[DFT-r2SCAN] CdHg3Te4 [I-42m]: bulk elastic modulus = 40 GPa